First-principles data

crystal, symmetry, method, plasma frequency ω_p [eV], rms band velocity at the Fermi level [×10⁵ m/s], resistivity–mean free path product (ρλ) [×10⁻¹⁶ Ω m²], smallest principal plasma frequency [eV], max. plasma freq. [eV], ρλ product along the best axis [×10⁻¹⁶ Ω m²]
Ru3NbTa6, P21/m, r2SCAN meta-GGA, 3.91, 4.48, 15.7, 3.66, 4.27, 13.4
SnZn2Au8, C2/m, r2SCAN meta-GGA, 6.21, 9.38, 12.5, 5.91, 6.68, 11.3
BiAu2Sb3, R-3, r2SCAN+rVV10, 4.58, 7.59, 18.9, 4.57, 4.58, 18.9
Ta2YB6, P6/mmm, r2SCAN meta-GGA, 6.44, 8.87, 10.8, 6.21, 6.56, 10.7
La3SrBa4Te8, R-3m, r2SCAN+rVV10, 3.16, 6.09, 30.7, 3.15, 3.16, 30.7
Al3PtHf2, P63/mmc, r2SCAN meta-GGA, 2.96, 3.14, 19.7, 2.06, 4.22, 10.8
AlNi3Ca2P4, P-4m2, r2SCAN meta-GGA, 3.10, 4.52, 25.5, 1.92, 3.55, 20.5
Al5Ga, P-3m1, r2SCAN meta-GGA, 11.28, 14.4, 5.89, 11.25, 11.33, 5.83
Sn3AuAs2, Immm, r2SCAN meta-GGA, 6.55, 9.61, 11.7, 5.99, 7.48, 9.12
Au2RhHf, P4/nmm, r2SCAN meta-GGA, 5.04, 5.98, 12.2, 5.03, 5.05, 11.1
Zn2Au6Ni, C2/m, r2SCAN meta-GGA, 6.33, 9.16, 11.7, 4.69, 7.25, 8.93
In6PtBa2, P-3m1, r2SCAN meta-GGA, 3.45, 4.76, 22.0, 3.41, 3.53, 21.8
Pt3Rh2Nb3, Pmmm, r2SCAN meta-GGA, 4.40, 4.22, 12.0, 3.91, 4.82, 9.72
MgGa, C2/m, r2SCAN meta-GGA, 7.58, 11.3, 10.3, 6.80, 8.36, 8.88
AmCe6O12, R-3, r2SCAN+U, 0.37, 0.25, 97.3, 0.30, 0.40, 85.6
AuPdY2, P4/mmm, r2SCAN meta-GGA, 5.86, 6.56, 9.83, 5.82, 5.93, 9.71